Computed values

Sm3InO (space group Pm-3m) / MACE-MPA-0 (machine-learned potential) / unit-cell volume 119.6 Å³ / number of formula units Z 1
HfSnSi2O8 (space group Immm) / LAK / unit-cell volume (Z = 2) 242.0 Å³